DFT results

Q: What does r2SCAN+SOC give for p-type carriers in AlInS₃ (Cmc2₁, no. 36)?
A: The 300 K Seebeck coefficient when doped to 1e+18 carriers per cubic centimeter is 677 μV K⁻¹, the 300 K Seebeck coefficient when doped to 1e+19 carriers per cubic centimeter is 479 μV K⁻¹, the 300 K Seebeck coefficient when doped to 1e+20 carriers per cubic centimeter is 283 μV K⁻¹ and the 300 K Seebeck coefficient when doped to 1e+21 carriers per cubic centimeter is 103 μV K⁻¹.

Task: estimate the HSE06+SOC result for p-type carriers in WN₂ (tungsten dinitride) (Fd3̄m, no. 227).
Answer: 300 K Seebeck coefficient when doped to 1e+18 carriers per cubic centimeter 630 μV K⁻¹, 300 K Seebeck coefficient when doped to 1e+19 carriers per cubic centimeter 431 μV K⁻¹, 300 K Seebeck coefficient when doped to 1e+20 carriers per cubic centimeter 234 μV K⁻¹ and 300 K Seebeck coefficient when doped to 1e+21 carriers per cubic centimeter 57 μV K⁻¹

Task: estimate the r2SCAN+SOC result for electron transport in Ca₂LiN₃Si (P2₁/c, no. 14).
Answer: 300 K Seebeck coefficient when doped to 1e+18 carriers per cubic centimeter -635 μV K⁻¹, 300 K Seebeck coefficient when doped to 1e+19 carriers per cubic centimeter -437 μV K⁻¹, 300 K Seebeck coefficient when doped to 1e+20 carriers per cubic centimeter -242 μV K⁻¹ and 300 K Seebeck coefficient when doped to 1e+21 carriers per cubic centimeter -62 μV K⁻¹

Task: estimate the r2SCAN+SOC result for electron transport in SnO (tin(II) oxide) (Cmce, no. 64).
Answer: 300 K Seebeck coefficient when doped to 1e+18 carriers per cubic centimeter -482 μV K⁻¹, 300 K Seebeck coefficient when doped to 1e+19 carriers per cubic centimeter -287 μV K⁻¹, 300 K Seebeck coefficient when doped to 1e+20 carriers per cubic centimeter -116 μV K⁻¹ and 300 K Seebeck coefficient when doped to 1e+21 carriers per cubic centimeter -32 μV K⁻¹

Task: estimate the HSE06+SOC result for electron transport in Bi₃InSe₆ (R3m, no. 160).
Answer: 300 K Seebeck coefficient when doped to 1e+18 carriers per cubic centimeter -289 μV K⁻¹, 300 K Seebeck coefficient when doped to 1e+19 carriers per cubic centimeter -124 μV K⁻¹ and 300 K Seebeck coefficient when doped to 1e+20 carriers per cubic centimeter -23 μV K⁻¹

Q: What does HSE06+SOC give for holes in BaSc2F8 (C2/m) (remark: The holes are so heavy that they may hop rather than move in bands, which the calculation assumes)?
A: The 300 K Seebeck coefficient when doped to 1e+18 carriers per cubic centimeter is 824 μV K⁻¹, the 300 K Seebeck coefficient when doped to 1e+19 carriers per cubic centimeter is 625 μV K⁻¹, the 300 K Seebeck coefficient when doped to 1e+20 carriers per cubic centimeter is 427 μV K⁻¹ and the 300 K Seebeck coefficient when doped to 1e+21 carriers per cubic centimeter is 227 μV K⁻¹.

Q: What does r2SCAN+SOC give for electron transport in HLa₂LiO₃ (Immm, no. 71)?
A: The 300 K Seebeck coefficient when doped to 1e+18 carriers per cubic centimeter is -521 μV K⁻¹, the 300 K Seebeck coefficient when doped to 1e+19 carriers per cubic centimeter is -325 μV K⁻¹, the 300 K Seebeck coefficient when doped to 1e+20 carriers per cubic centimeter is -147 μV K⁻¹ and the 300 K Seebeck coefficient when doped to 1e+21 carriers per cubic centimeter is -28 μV K⁻¹.

Q: What does HSE06+SOC give for p-type carriers in luzonite-type Ga₃InP₄?
A: The 300 K Seebeck coefficient when doped to 1e+18 carriers per cubic centimeter is 510 μV K⁻¹, the 300 K Seebeck coefficient when doped to 1e+19 carriers per cubic centimeter is 317 μV K⁻¹, the 300 K Seebeck coefficient when doped to 1e+20 carriers per cubic centimeter is 150 μV K⁻¹ and the 300 K Seebeck coefficient when doped to 1e+21 carriers per cubic centimeter is 44 μV K⁻¹.

Task: estimate the r2SCAN+SOC result for electron transport in Ba₂F₅O₈Si₂Y₃ (Pba2, no. 32).
Answer: 300 K Seebeck coefficient when doped to 1e+18 carriers per cubic centimeter -422 μV K⁻¹, 300 K Seebeck coefficient when doped to 1e+19 carriers per cubic centimeter -230 μV K⁻¹ and 300 K Seebeck coefficient when doped to 1e+20 carriers per cubic centimeter -79 μV K⁻¹

Q: What does HSE06+SOC give for electrons in RbK2PdF5 (P4/mbm) (remark: The electrons are so heavy that they may hop rather than move in bands, which the calculation assumes)?
A: The 300 K Seebeck coefficient when doped to 1e+18 carriers per cubic centimeter is -810 μV K⁻¹, the 300 K Seebeck coefficient when doped to 1e+19 carriers per cubic centimeter is -612 μV K⁻¹, the 300 K Seebeck coefficient when doped to 1e+20 carriers per cubic centimeter is -413 μV K⁻¹ and the 300 K Seebeck coefficient when doped to 1e+21 carriers per cubic centimeter is -208 μV K⁻¹.

Q: What does r2SCAN+SOC give for electron transport in In₆S₇ (hexaindium heptasulfide) (P2₁/m, no. 11) (remark: The undoped crystal's own electrons and holes change the coefficient by 10 μV/K or more up to 10¹⁸ per cm³ at 600 K and up to 10¹⁹ at 900 K, and the second set's often at heavier doping and lower temperature too. Those values hang on the gap, and on giving electrons and holes the same relaxation time. r2SCAN usually makes a gap too narrow. HSE06 gives these bands a gap of 0.81 eV)?
A: The 300 K Seebeck coefficient when doped to 1e+18 carriers per cubic centimeter is -408 μV K⁻¹, the 300 K Seebeck coefficient when doped to 1e+19 carriers per cubic centimeter is -223 μV K⁻¹, the 300 K Seebeck coefficient when doped to 1e+20 carriers per cubic centimeter is -107 μV K⁻¹ and the 300 K Seebeck coefficient when doped to 1e+21 carriers per cubic centimeter is -30 μV K⁻¹.

Q: What does r2SCAN+SOC give for electron transport in AgBiF₄ (P4/mmm, no. 123)?
A: The 300 K Seebeck coefficient when doped to 1e+18 carriers per cubic centimeter is -423 μV K⁻¹, the 300 K Seebeck coefficient when doped to 1e+19 carriers per cubic centimeter is -231 μV K⁻¹ and the 300 K Seebeck coefficient when doped to 1e+20 carriers per cubic centimeter is -79 μV K⁻¹.

Task: estimate the HSE06+SOC result for electron transport in hexagonal GaInO₃.
Answer: 300 K Seebeck coefficient when doped to 1e+18 carriers per cubic centimeter -312 μV K⁻¹, 300 K Seebeck coefficient when doped to 1e+19 carriers per cubic centimeter -134 μV K⁻¹ and 300 K Seebeck coefficient when doped to 1e+20 carriers per cubic centimeter -36 μV K⁻¹

Q: What does r2SCAN+SOC give for electron transport in double perovskite Ba₂O₆SbY?
A: The 300 K Seebeck coefficient when doped to 1e+18 carriers per cubic centimeter is -389 μV K⁻¹, the 300 K Seebeck coefficient when doped to 1e+19 carriers per cubic centimeter is -202 μV K⁻¹, the 300 K Seebeck coefficient when doped to 1e+20 carriers per cubic centimeter is -98 μV K⁻¹ and the 300 K Seebeck coefficient when doped to 1e+21 carriers per cubic centimeter is -40 μV K⁻¹.

Task: estimate the HSE06+SOC result for electron transport in 4H-carborundum.
Answer: 300 K Seebeck coefficient when doped to 1e+18 carriers per cubic centimeter -459 μV K⁻¹, 300 K Seebeck coefficient when doped to 1e+19 carriers per cubic centimeter -265 μV K⁻¹ and 300 K Seebeck coefficient when doped to 1e+21 carriers per cubic centimeter -43 μV K⁻¹

Q: What does HSE06+SOC give for electron transport in Ba₂NO₃P (Pnma, no. 62)?
A: The 300 K Seebeck coefficient when doped to 1e+18 carriers per cubic centimeter is -601 μV K⁻¹, the 300 K Seebeck coefficient when doped to 1e+19 carriers per cubic centimeter is -404 μV K⁻¹, the 300 K Seebeck coefficient when doped to 1e+20 carriers per cubic centimeter is -214 μV K⁻¹ and the 300 K Seebeck coefficient when doped to 1e+21 carriers per cubic centimeter is -68 μV K⁻¹.

Q: What does r2SCAN+SOC give for p-type carriers in PN₂H (phosphorus nitride imide) (P2₁2₁2₁, no. 19)?
A: The 300 K Seebeck coefficient when doped to 1e+18 carriers per cubic centimeter is 542 μV K⁻¹, the 300 K Seebeck coefficient when doped to 1e+19 carriers per cubic centimeter is 346 μV K⁻¹, the 300 K Seebeck coefficient when doped to 1e+20 carriers per cubic centimeter is 162 μV K⁻¹ and the 300 K Seebeck coefficient when doped to 1e+21 carriers per cubic centimeter is 46 μV K⁻¹.

Task: estimate the HSE06+SOC result for holes in Pt2GeO6 (C2/m).
Answer: 300 K Seebeck coefficient when doped to 1e+18 carriers per cubic centimeter 702 μV K⁻¹, 300 K Seebeck coefficient when doped to 1e+19 carriers per cubic centimeter 504 μV K⁻¹, 300 K Seebeck coefficient when doped to 1e+20 carriers per cubic centimeter 308 μV K⁻¹ and 300 K Seebeck coefficient when doped to 1e+21 carriers per cubic centimeter 131 μV K⁻¹

Q: What does HSE06+SOC give for electron transport in Ca₂O₁₆Ti₇ (R3̄, no. 148) (remark: The electrons are so heavy that they may hop rather than move in bands, which the calculation assumes)?
A: The 300 K Seebeck coefficient when doped to 1e+18 carriers per cubic centimeter is -804 μV K⁻¹, the 300 K Seebeck coefficient when doped to 1e+19 carriers per cubic centimeter is -606 μV K⁻¹, the 300 K Seebeck coefficient when doped to 1e+20 carriers per cubic centimeter is -407 μV K⁻¹ and the 300 K Seebeck coefficient when doped to 1e+21 carriers per cubic centimeter is -212 μV K⁻¹.

Q: What does r2SCAN+SOC give for p-type carriers in F₇HfY (P2₁, no. 4) (remark: The holes are so heavy that they may hop rather than move in bands, which the calculation assumes)?
A: The 300 K Seebeck coefficient when doped to 1e+18 carriers per cubic centimeter is 762 μV K⁻¹, the 300 K Seebeck coefficient when doped to 1e+19 carriers per cubic centimeter is 563 μV K⁻¹, the 300 K Seebeck coefficient when doped to 1e+20 carriers per cubic centimeter is 364 μV K⁻¹ and the 300 K Seebeck coefficient when doped to 1e+21 carriers per cubic centimeter is 160 μV K⁻¹.

Q: What does HSE06+SOC give for p-type carriers in ZnC₂O₄N₄H₆ (zinc carbazate) (Pc, no. 7)?
A: The 300 K Seebeck coefficient when doped to 1e+18 carriers per cubic centimeter is 648 μV K⁻¹, the 300 K Seebeck coefficient when doped to 1e+19 carriers per cubic centimeter is 451 μV K⁻¹, the 300 K Seebeck coefficient when doped to 1e+20 carriers per cubic centimeter is 266 μV K⁻¹ and the 300 K Seebeck coefficient when doped to 1e+21 carriers per cubic centimeter is 130 μV K⁻¹.

Task: estimate the r2SCAN+SOC result for electron transport in IrO₆ScSr₃ (R3̄c, no. 167).
Answer: 300 K Seebeck coefficient when doped to 1e+18 carriers per cubic centimeter -621 μV K⁻¹, 300 K Seebeck coefficient when doped to 1e+19 carriers per cubic centimeter -423 μV K⁻¹, 300 K Seebeck coefficient when doped to 1e+20 carriers per cubic centimeter -229 μV K⁻¹ and 300 K Seebeck coefficient when doped to 1e+21 carriers per cubic centimeter -70 μV K⁻¹

Q: What does HSE06+SOC give for p-type carriers in GeLa₂MoO₈ (I4̄, no. 82)?
A: The 300 K Seebeck coefficient when doped to 1e+18 carriers per cubic centimeter is 771 μV K⁻¹, the 300 K Seebeck coefficient when doped to 1e+19 carriers per cubic centimeter is 573 μV K⁻¹, the 300 K Seebeck coefficient when doped to 1e+20 carriers per cubic centimeter is 375 μV K⁻¹ and the 300 K Seebeck coefficient when doped to 1e+21 carriers per cubic centimeter is 181 μV K⁻¹.

Task: estimate the r2SCAN+SOC result for holes in Cu2HgGeTeSe3 (Cm) (remark: The undoped crystal's own electrons and holes change the coefficient by 10 μV/K or more up to 10¹⁹ per cm³ at 300 K, up to 10²⁰ at 600 K and up to 10²⁰ at 900 K, and the second set's often at heavier doping and lower temperature too. Those values, of which some even have their sign reversed, hang on the overlap, and on giving electrons and holes the same relaxation time. r2SCAN can close a real gap. HSE06 gives these bands a gap of 0.38 eV).
Answer: 300 K Seebeck coefficient when doped to 1e+18 carriers per cubic centimeter -38 μV K⁻¹, 300 K Seebeck coefficient when doped to 1e+19 carriers per cubic centimeter 23 μV K⁻¹, 300 K Seebeck coefficient when doped to 1e+20 carriers per cubic centimeter 115 μV K⁻¹ and 300 K Seebeck coefficient when doped to 1e+21 carriers per cubic centimeter 56 μV K⁻¹

Task: estimate the r2SCAN+SOC result for p-type carriers in BaO₈Se₂Zn (R3̄, no. 148) (remark: The holes are so heavy that they may hop rather than move in bands, which the calculation assumes).
Answer: 300 K Seebeck coefficient when doped to 1e+18 carriers per cubic centimeter 807 μV K⁻¹, 300 K Seebeck coefficient when doped to 1e+19 carriers per cubic centimeter 608 μV K⁻¹, 300 K Seebeck coefficient when doped to 1e+20 carriers per cubic centimeter 410 μV K⁻¹ and 300 K Seebeck coefficient when doped to 1e+21 carriers per cubic centimeter 214 μV K⁻¹